1. La$_5$Pd$_2$In$_{19}$ [No. 123]: r2SCAN energy above hull 2 meV/atom, cohesive energy 3.40 eV/atom, states at Fermi level 0.42 per eV per atom, unenhanced Sommerfeld coefficient 25.7 mJ/(mol K²), density 7.65 g/cm³
2. Ag$_5$Te$_3$ [No. 140]: r2SCAN+rVV10 energy above hull 64 meV/atom, cohesive energy 2.93 eV/atom, states at Fermi level 0.15 per eV per atom, unenhanced Sommerfeld coefficient 2.88 mJ/(mol K²), density 7.86 g/cm³, formation energy with spin-orbit coupling -0.008 eV/atom; vs experimental value: Ag5Te3 (stützite, P6/mmm): density = 8 g/cm³ (measured on natural mineral)
3. TiNiSi-type HoPdAl: r2SCAN energy above hull 0.0 meV/atom, states at Fermi level 0.41 per eV per atom, unenhanced Sommerfeld coefficient 2.91 mJ/(mol K²), density 8.50 g/cm³
4. La$_4$Fe$_2$Sn$_5$ [No. 2]: r2SCAN energy above hull 109 meV/atom, cohesive energy 4.37 eV/atom, states at Fermi level 0.42 per eV per atom, unenhanced Sommerfeld coefficient 10.9 mJ/(mol K²), density 6.96 g/cm³, formation energy with spin-orbit coupling -0.609 eV/atom
5. HfTiFe$_2$ [No. 123]: r2SCAN energy above hull 69 meV/atom, cohesive energy 5.24 eV/atom, states at Fermi level 0.17 per eV per atom, unenhanced Sommerfeld coefficient 1.64 mJ/(mol K²), density 10.04 g/cm³, formation energy with spin-orbit coupling -0.149 eV/atom
6. ScPd$_6$Ge [No. 38]: r2SCAN energy above hull 86 meV/atom, cohesive energy 4.64 eV/atom, states at Fermi level 0.40 per eV per atom, unenhanced Sommerfeld coefficient 7.44 mJ/(mol K²), density 10.26 g/cm³
7. Sc$_2$Pt$_9$Ge [No. 123]: r2SCAN energy above hull 58 meV/atom, cohesive energy 6.08 eV/atom, states at Fermi level 0.56 per eV per atom, unenhanced Sommerfeld coefficient 16.0 mJ/(mol K²), density 17.05 g/cm³, formation energy with spin-orbit coupling -0.795 eV/atom
8. YMn2Ga5 [I4/mmm]: r2SCAN energy above hull 54 meV/atom, cohesive energy 3.47 eV/atom, states at Fermi level 0.27 per eV per atom, unenhanced Sommerfeld coefficient 5.12 mJ/(mol K²), density 6.81 g/cm³
9. Pa$_2$MgIr$_2$ [No. 127]: r2SCAN energy above hull 3 meV/atom, cohesive energy 6.51 eV/atom, states at Fermi level 0.99 per eV per atom, unenhanced Sommerfeld coefficient 11.70 mJ/(mol K²), density 13.72 g/cm³, formation energy with spin-orbit coupling -0.805 eV/atom
10. La$_{13}$Al$_2$ [No. 2]: r2SCAN energy above hull 39 meV/atom, cohesive energy 3.98 eV/atom, states at Fermi level 1.11 per eV per atom, unenhanced Sommerfeld coefficient 39.1 mJ/(mol K²), density 5.97 g/cm³
11. TaNiAs$_2$ [No. 164]: r2SCAN energy above hull 25 meV/atom, cohesive energy 5.04 eV/atom, states at Fermi level 0.49 per eV per atom, unenhanced Sommerfeld coefficient 4.68 mJ/(mol K²), density 10.23 g/cm³, formation energy with spin-orbit coupling -0.447 eV/atom
12. Y$_3$PdAu$_2$In$_3$ [No. 189]: r2SCAN energy above hull 0.0 meV/atom, cohesive energy 4.30 eV/atom, states at Fermi level 0.43 per eV per atom, unenhanced Sommerfeld coefficient 9.09 mJ/(mol K²), density 9.17 g/cm³, formation energy with spin-orbit coupling -0.926 eV/atom
13. Y$_3$ScSb$_2$ [No. 72]: r2SCAN+rVV10 energy above hull 13 meV/atom, cohesive energy 4.80 eV/atom, states at Fermi level 0.63 per eV per atom, unenhanced Sommerfeld coefficient 8.94 mJ/(mol K²), density 5.75 g/cm³, formation energy with spin-orbit coupling -0.998 eV/atom
14. Ni$_4$CuZn$_2$ [No. 71]: r2SCAN energy above hull 115 meV/atom, cohesive energy 3.67 eV/atom, states at Fermi level 0.91 per eV per atom, unenhanced Sommerfeld coefficient 14.98 mJ/(mol K²), density 8.83 g/cm³
15. Ta3Nb2Au2 [P-1]: r2SCAN energy above hull 96 meV/atom, cohesive energy 6.27 eV/atom, states at Fermi level 0.75 per eV per atom, unenhanced Sommerfeld coefficient 12.46 mJ/(mol K²), density 15.09 g/cm³, formation energy with spin-orbit coupling -0.065 eV/atom
16. AgAuZn [No. 194]: r2SCAN energy above hull 0.0 meV/atom, cohesive energy 2.76 eV/atom, states at Fermi level 0.27 per eV per atom, unenhanced Sommerfeld coefficient 1.89 mJ/(mol K²), density 12.53 g/cm³, formation energy with spin-orbit coupling -0.171 eV/atom
17. pyrite-type OsTe$_2$: r2SCAN energy above hull 15 meV/atom, cohesive energy 4.35 eV/atom, states at Fermi level 0.015 per eV per atom, unenhanced Sommerfeld coefficient 0.12 mJ/(mol K²), density 11.07 g/cm³, formation energy with spin-orbit coupling -0.108 eV/atom
18. Mg$_3$Rh$_2$Pt [No. 65]: r2SCAN energy above hull 11 meV/atom, cohesive energy 4.25 eV/atom, states at Fermi level 0.38 per eV per atom, unenhanced Sommerfeld coefficient 5.34 mJ/(mol K²), density 8.79 g/cm³, formation energy with spin-orbit coupling -0.621 eV/atom
19. Sr2NiO3F [I4mm]: r2SCAN+U energy above hull 36 meV/atom, states at Fermi level 0.24 per eV per atom, unenhanced Sommerfeld coefficient 3.92 mJ/(mol K²), density 5.39 g/cm³
20. Ti2PdZn [I4/mmm]: r2SCAN energy above hull 50 meV/atom, cohesive energy 4.12 eV/atom, states at Fermi level 0.79 per eV per atom, unenhanced Sommerfeld coefficient 7.40 mJ/(mol K²), density 7.20 g/cm³
21. Hf$_2$FePd [No. 123]: r2SCAN energy above hull 44 meV/atom, cohesive energy 5.79 eV/atom, states at Fermi level 0.55 per eV per atom, unenhanced Sommerfeld coefficient 5.20 mJ/(mol K²), density 12.69 g/cm³, formation energy with spin-orbit coupling -0.422 eV/atom
22. KAmSe$_2$ [No. 166]: r2SCAN+rVV10 energy above hull 0.0 meV/atom, cohesive energy 4.01 eV/atom, states at Fermi level 0.63 per eV per atom, unenhanced Sommerfeld coefficient 6.00 mJ/(mol K²), density 6.11 g/cm³, formation energy with spin-orbit coupling -1.809 eV/atom
23. Nb$_6$IrSn [No. 200]: r2SCAN energy above hull 46 meV/atom, cohesive energy 6.43 eV/atom, states at Fermi level 1.01 per eV per atom, unenhanced Sommerfeld coefficient 19.04 mJ/(mol K²), density 10.13 g/cm³, formation energy with spin-orbit coupling -0.319 eV/atom
24. Mg2Mn3ScS8 [C2/m]: r2SCAN energy above hull 64 meV/atom, cohesive energy 4.21 eV/atom, states at Fermi level 0.19 per eV per atom, unenhanced Sommerfeld coefficient 6.2 mJ/(mol K²), density 3.06 g/cm³
25. PbCeOS$_2$ [No. 129]: r2SCAN energy above hull 58 meV/atom, cohesive energy 5.08 eV/atom, states at Fermi level 0.78 per eV per atom, unenhanced Sommerfeld coefficient 9.15 mJ/(mol K²), density 6.60 g/cm³, formation energy with spin-orbit coupling -1.927 eV/atom
26. Ni$_4$Sn [No. 74]: r2SCAN energy above hull 73 meV/atom, cohesive energy 4.41 eV/atom, states at Fermi level 0.85 per eV per atom, unenhanced Sommerfeld coefficient 10.05 mJ/(mol K²), density 9.56 g/cm³, formation energy with spin-orbit coupling -0.034 eV/atom
27. BaSr$_3$Ag$_4$ [No. 229]: r2SCAN energy above hull 60 meV/atom, cohesive energy 2.59 eV/atom, states at Fermi level 0.78 per eV per atom, unenhanced Sommerfeld coefficient 14.72 mJ/(mol K²), density 5.64 g/cm³
28. Mn$_2$Co$_2$Al$_7$ [No. 12]: r2SCAN energy above hull 78 meV/atom, cohesive energy 4.03 eV/atom, states at Fermi level 0.25 per eV per atom, unenhanced Sommerfeld coefficient 6.5 mJ/(mol K²), density 4.61 g/cm³
29. MgAg$_3$ [No. 194]: r2SCAN energy above hull 0.0 meV/atom, cohesive energy 2.71 eV/atom, states at Fermi level 0.24 per eV per atom, unenhanced Sommerfeld coefficient 2.28 mJ/(mol K²), density 8.27 g/cm³
30. Zr$_6$CuC$_4$ [No. 63]: r2SCAN energy above hull 9 meV/atom, cohesive energy 7.04 eV/atom, states at Fermi level 0.38 per eV per atom, unenhanced Sommerfeld coefficient 9.9 mJ/(mol K²), density 6.64 g/cm³
31. ZrNb2P [Cmcm]: r2SCAN energy above hull 31 meV/atom, cohesive energy 6.36 eV/atom, states at Fermi level 0.41 per eV per atom, unenhanced Sommerfeld coefficient 3.88 mJ/(mol K²), density 7.22 g/cm³
32. WNi$_4$Ru [No. 65]: r2SCAN energy above hull 63 meV/atom, cohesive energy 5.47 eV/atom, states at Fermi level 0.92 per eV per atom, unenhanced Sommerfeld coefficient 13.08 mJ/(mol K²), density 12.17 g/cm³, formation energy with spin-orbit coupling 0.015 eV/atom